First-principles data

CoCl3 (R-3) | G0W0+BSE | energy of the lowest bright exciton: 3.994 eV | onset of strong absorption (10 per μm): 3.995 eV | reflectance at 589 nm: 14.51 % | refractive index at 589 nm: 2.231